La2In3Sn (Pmm2) | r2SCAN | field gradient Vzz (Sn): -11.5 ×10²¹ V/m² | field gradient's asymmetry (Sn): 0.14